First-principles data

1. Ti2GeSi3 [P4/mmm, no. 123]: DFT-PBEsol volume of the conventional unit cell (12 atoms) 172.7 Å³
2. CdZnO2 [Cmmm, no. 65]: DFT-PBE volume of the conventional unit cell 244.6 Å³, number of atoms in the cell 16, volume per atom 15.29 Å³
3. Sr2YVO6 [P2_1/c, no. 14]: DFT-r2SCAN volume of the conventional unit cell 263.8 Å³, number of atoms in the cell 20, volume per atom 13.19 Å³
4. PbZrO3 [Amm2, no. 38]: DFT-PBE volume of the conventional unit cell (Z = 2) 149.0 Å³
5. PrCdCo2O6 [R32, no. 155]: DFT-r2SCAN volume of the conventional unit cell (hexagonal axes) 319.8 Å³, number of formula units Z 3, volume per atom 10.66 Å³
6. RaPtO2 [Cmcm, no. 63]: DFT-r2SCAN volume of the conventional unit cell (16 atoms) 330.7 Å³
7. PbZnSe2 [P6_3mc, no. 186]: rev-vdW-DF2 volume of the conventional unit cell (Z = 2) 219.2 Å³, volume per atom 27.40 Å³
8. stannite CuZn2GaS4: DFT-r2SCAN volume of the conventional unit cell (Z = 2) 305.1 Å³, volume per atom 19.07 Å³
9. KTb(SeO4)2 [P-3]: DFT-r2SCAN volume of the conventional unit cell (12 atoms) 204.0 Å³
10. Zr2CuGe [P4/mmm, no. 123]: DFT-PBEsol volume of the conventional unit cell (4 atoms) 69.43 Å³
11. AgBe35O36 [Cm, no. 8]: DFT-r2SCAN volume of the conventional unit cell (144 atoms) 1017 Å³, volume per atom 7.060 Å³
12. Ga4P2AsSb [P-4m2, no. 115]: DFT (LDA) volume of the conventional unit cell 178.9 Å³, number of formula units Z 1
13. SrMgSnSe4 [Fdd2, no. 43]: DFT (LDA) volume of the conventional unit cell 6050 Å³, number of atoms in the cell 224, volume per atom 27.01 Å³
14. CsNaRe2O8 [P-3m1, no. 164]: DFT-r2SCAN volume of the conventional unit cell 254.5 Å³, number of formula units Z 1
15. MoNiB [Cmcm]: DFT-r2SCAN volume of the conventional unit cell 124.4 Å³, number of atoms in the cell 12
16. Y5Al3C4 [P4/mbm, no. 127]: DFT-r2SCAN volume of the conventional unit cell 417.4 Å³, number of formula units Z 2
17. ScTi3Sb4 [P-3m1, no. 164]: r²SCAN+rVV10 volume of the conventional unit cell 181.7 Å³, number of formula units Z 1, volume per atom 22.71 Å³
18. CaPd2Sn [R-3m, no. 166]: r²SCAN+rVV10 volume of the conventional unit cell (hexagonal axes) 246.3 Å³, number of formula units Z 3
19. TaGe2 [I4/mmm, no. 139]: DFT-HSE06 volume of the conventional unit cell (Z = 2) 96.15 Å³, volume per atom 16.03 Å³
20. YSc2Al [P4mm, no. 99]: DFT-PBEsol volume of the conventional unit cell (4 atoms) 93.34 Å³
21. LuYSc2O6 [Imm2]: DFT-PBEsol volume of the conventional unit cell 244.1 Å³, number of formula units Z 2
22. Li3Cu2O4 [C2/m]: DFT-r2SCAN volume of the conventional unit cell 174.1 Å³, number of atoms in the cell 18
23. Mo2Re2S5Te2Se [Pm, no. 6]: r²SCAN+D3(BJ) volume of the conventional unit cell 237.7 Å³, number of atoms in the cell 12
24. ScPb2 [P6222]: DFT-HSE06 volume of the conventional unit cell 234.4 Å³, number of atoms in the cell 9
25. Ge2N2O [Cmc2_1, no. 36]: DFT-PBEsol volume of the conventional unit cell (20 atoms) 277.0 Å³
26. MgCu3O4 [P-43m, no. 215]: DFT-PBE volume of the conventional unit cell 94.82 Å³, number of atoms in the cell 8, volume per atom 11.85 Å³
27. InBAlAs3 [Imm2, no. 44]: DFT-r2SCAN volume of the conventional unit cell 255.4 Å³, number of formula units Z 2
28. K2Au3 [Immm, no. 71]: DFT-PBEsol volume of the conventional unit cell (10 atoms) 264.3 Å³, volume per atom 26.43 Å³
29. La2CCl2 [P-3m1, no. 164]: r²SCAN+D3(BJ) volume of the conventional unit cell 129.6 Å³, number of formula units Z 1
30. AlCNi3 [Pm-3m, no. 221]: DFT (LDA) volume of the conventional unit cell (5 atoms) 50.28 Å³
31. cubic BAs: DFT-PBEsol volume of the conventional unit cell 109.2 Å³, number of atoms in the cell 8, volume per atom 13.65 Å³
32. RbAuTeSe2 [C2/c, no. 15]: DFT-PBEsol volume of the conventional unit cell (Z = 4) 603.3 Å³